First-principles data

compound & symmetry & functional & result \\
\hline
monoclinic ordered In$_{0.5}$Al$_{0.25}$Ga$_{0.25}$Se$_{0.5}$Te$_{0.5}$ & Pm & PBE+D3(BJ) & unit-cell volume (8 atoms) 235.9 Å³; volume per atom 29.48 Å³ \\
cubic FeMn$_{3}$ & Pm-3m & MEAM (force field) & cell volume (Z = 1) 49.12 Å³; volume per atom 12.28 Å³ \\